Calculations on tetragonal RhAg3Zn4 [P4/mmm, No. 123] with PBEsol+DMFT yield an electronic heat capacity coefficient γ of 5.360 mJ/(mol K²). With r²SCAN, we obtain for tetragonal BaMg4Pd2 [P42/mnm, No. 136] an energy above hull of 10 meV/atom, a cohesive energy of 2.90 eV/atom, a states at Fermi level of 0.40 per eV per atom, an unenhanced Sommerfeld coefficient of 6.58 mJ/(mol K²) and a density of 4.65 g/cm³. Calculations on tetragonal Ni3Pt5 [P4/mmm, No. 123] with r²SCAN yield an energy above hull of 1 meV/atom, a cohesive energy of 5.42 eV/atom, a states at Fermi level of 0.87 per eV per atom, an unenhanced Sommerfeld coefficient of 16.40 mJ/(mol K²), a density of 17.47 g/cm³ and a formation energy with spin-orbit coupling of -0.112 eV/atom. Calculations on rhombohedral Ag6IrF12 [R-3, No. 148] with r²SCAN yield an energy above hull of 0.0 meV/atom, a cohesive energy of 3.22 eV/atom, a states at Fermi level of 0.39 per eV per atom, an unenhanced Sommerfeld coefficient of 17.3 mJ/(mol K²), a density of 6.26 g/cm³ and a formation energy with spin-orbit coupling of -1.395 eV/atom. With r²SCAN, we obtain for Au8ZnAl2 [C2/m] an energy above hull of 42 meV/atom, a cohesive energy of 3.47 eV/atom, a states at Fermi level of 0.19 per eV per atom, an unenhanced Sommerfeld coefficient of 5.1 mJ/(mol K²), a density of 14.73 g/cm³ and a formation energy with spin-orbit coupling of -0.201 eV/atom. With PBEsol+DMFT, we obtain for W3VC2N2 [R-3m] an electronic heat capacity coefficient γ of 18.200 mJ/(mol K²). Calculations on amorphous Fe83B17 with r²SCAN (remark: a learned potential made the glass) yield a vibrational entropy at 300 K of 3.05 k_B per atom and a zero-point energy of 47.2 meV/atom. With PBEsol+DMFT, we obtain for a (010)-oriented surface of monoclinic Sc2Fe2CSn2 [C2/m, No. 12] (film 5.1 angstroms in thickness) an electronic heat capacity coefficient γ of 76.79 mJ/(mol K²). Calculations on orthorhombic Hf3ZrCo2 [Pmc21, No. 26] with r²SCAN yield an energy above hull of 68 meV/atom, a cohesive energy of 5.92 eV/atom, a states at Fermi level of 0.76 per eV per atom, an unenhanced Sommerfeld coefficient of 10.74 mJ/(mol K²), a density of 11.4 g/cm³ and a formation energy with spin-orbit coupling of -0.222 eV/atom. Calculations on cubic NbPt [Pm-3m, No. 221] with PBEsol+DMFT yield an electronic heat capacity coefficient γ of 8.768 mJ/(mol K²). Calculations on monoclinic Mg(H2PO4)2·2H2O [P21/c, No. 14] with r²SCAN+rVV10 yield a vibrational entropy (50 K) of 17 J/(mol K), a vibrational entropy (100 K) of 63 J/(mol K), a vibrational entropy (200 K) of 160 J/(mol K), a vibrational entropy (298 K) of 248 J/(mol K), a vibrational entropy (600 K) of 468 J/(mol K) and a vibrational entropy (1000 K) of 674 J/(mol K). Calculations on Sr2Zn2Si3 [Cmcm] with r²SCAN yield an energy above hull of 98 meV/atom, a cohesive energy of 3.30 eV/atom, a states at Fermi level of 0.23 per eV per atom, an unenhanced Sommerfeld coefficient of 3.78 mJ/(mol K²) and a density of 4.38 g/cm³. With r²SCAN, we obtain for orthorhombic Mg9Ag11Al4 [Cmmm, No. 65] an energy above hull of 52 meV/atom, a cohesive energy of 2.68 eV/atom, a states at Fermi level of 0.26 per eV per atom, an unenhanced Sommerfeld coefficient of 14.6 mJ/(mol K²) and a density of 5.87 g/cm³. Calculations on orthorhombic CaCuGa [Pnma, No. 62] with r²SCAN yield an energy above hull of 0.0 meV/atom, a cohesive energy of 3.32 eV/atom, a states at Fermi level of 0.41 per eV per atom, an unenhanced Sommerfeld coefficient of 2.91 mJ/(mol K²) and a density of 4.97 g/cm³. With r²SCAN, we obtain for monoclinic Ba8GaSn2 [C2/m, No. 12] an energy above hull of 33 meV/atom, a cohesive energy of 2.81 eV/atom, a states at Fermi level of 0.31 per eV per atom, an unenhanced Sommerfeld coefficient of 8.1 mJ/(mol K²) and a density of 4.64 g/cm³. With r²SCAN, we obtain for tetragonal Pt9GaAl2 [P4/mmm, No. 123] an energy above hull of 16 meV/atom, a cohesive energy of 5.73 eV/atom, a states at Fermi level of 0.69 per eV per atom, an unenhanced Sommerfeld coefficient of 19.4 mJ/(mol K²), a density of 17.59 g/cm³ and a formation energy with spin-orbit coupling of -0.611 eV/atom.